Calculated properties

[r2SCAN] AuCu2Ag in I-4m2: N(E) within ~0.2 eV of EF = 0.265 states/eV per atom, average electron speed at the Fermi level = 11.99 10⁵ m/s
[PBEsol] MnFe3Pd3Ni in Pmm2, +2.4% biaxial strain parallel to (001) (remark: doubtful: the average over energy may be far from the value at the Fermi level itself, and can even change the other way): N(E) within ~0.2 eV of EF = 0.713 states/eV per atom
[r2SCAN+SOC] TiTa4 in R-3m: N(E) within ~0.2 eV of EF = 1.488 states/eV per atom
[optB88-vdW+SOC] Heusler Co2MnGa in Fm-3m, +3.6% biaxial strain in the (001) plane: N(E) within ~0.2 eV of EF = 0.677 states/eV per atom, highest spin moment of any atom = 2.644 μB, maximum absolute site-resolved orbital moment m_orb = 0.019 μB; vs measured: unstrained Co2MnGa (L21, Fm-3m): ordered moment = 3 μB (for Mn)
[LDA] AlTe in P63/mmc: N(E) within ~0.2 eV of EF = 0.294 states/eV per atom, average electron speed at the Fermi level = 8.665 10⁵ m/s, relative energy vs. the R3m polymorph = 100.2 meV/atom
[GAM] AgNiP in P-6m2 (remark: doubtful: it relaxed to a cell whose proportions differ from the given one's by over 8%): N(E) within ~0.2 eV of EF = 0.680 states/eV per atom, average electron speed at the Fermi level = 4.331 10⁵ m/s
[N12] (11-20)-oriented Fe3Ni5 surface in R3m, film thickness 4.9 Å: N(E) within ~0.2 eV of EF = 1.412 states/eV per atom, spin polarization around the Fermi energy = -74.22 %, highest spin moment of any atom = 2.771 μB
[PBEsol] Pd2PtFe5 in Cmmm: N(E) within ~0.2 eV of EF = 0.903 states/eV per atom, spin polarization around the Fermi energy = -56.89 %, highest spin moment of any atom = 2.730 μB
[HSE06] Ru4Zn2AlGe in P4/mmm: N(E) within ~0.2 eV of EF = 0.843 states/eV per atom
[r2SCAN+SOC] (110)-oriented Ti4MoBi surface in C2/m, film thickness 12.9 Å: N(E) within ~0.2 eV of EF = 0.810 states/eV per atom
[WC] ScZrPd6 in P4/mmm: N(E) within ~0.2 eV of EF = 0.365 states/eV per atom
[HSE06] V2N in P42/mnm: N(E) within ~0.2 eV of EF = 0.617 states/eV per atom
[r2SCAN+SOC] TiIrGe in P-6m2, (11-20) surface, 4.2 Å film: N(E) within ~0.2 eV of EF = 0.968 states/eV per atom
[HSE06] CaIn4Bi2 in C2/m: N(E) within ~0.2 eV of EF = 0.441 states/eV per atom
[PBEsol] Ba2CuO2F2 in I4/mmm: N(E) within ~0.2 eV of EF = 0.105 states/eV per atom
[SOGGA] SnC in Imm2: N(E) within ~0.2 eV of EF = 0.236 states/eV per atom